Computed values

| formula | symmetry | functional | result |
|---|---|---|---|
| monoclinic GeTeSe | P21/m | DFT-HSE06 | theoretical bandgap in the monolayer limit 0.43 eV |
| monoclinic BiSb7Te12 | C2/m | DFT-HSE06 | theoretical bandgap in the monolayer limit 1.12 eV |
| monoclinic Ta7S12 | C2/m | r²SCAN+rVV10 | theoretical bandgap in the monolayer limit 0.00 eV |
| triclinic C8H10Cd2N4O10S | P-1 | r²SCAN+rVV10 | theoretical bandgap in the monolayer limit 4.22 eV; theoretical minimum vertical band gap of the free-standing layer 4.25 eV |
| monoclinic SnMnI4 | C2/m | DFT-HSE06 | theoretical bandgap in the monolayer limit 2.89 eV |